Simulation summary

Formula  Space group  Method  Result
Al1 K1 O5 W1  C2/c  r²SCAN  unit cell volume 422.7 Å³; number of atoms in the cell 32
As1 Cu2 F1  P2_1  r²SCAN+rVV10  unit cell volume (Z = 18) 996.5 Å³